DFT (PBE) gives MnCo in Pm-3m, #221 a volume of 11.6 Å³/atom.